intermetallic Na2CdSn (P63/mmc, No. 194) by DFT (r2SCAN) -> volume of the conventional unit cell (8 atoms) 216.7 Å³